Simulation summary

At the HSE06, with r2SCAN's spin-orbit correction level, Zn5SeS4 (space group P3m1) shows a computed band gap E<sub>g</sub> in the photovoltaic cell of 2.68 eV.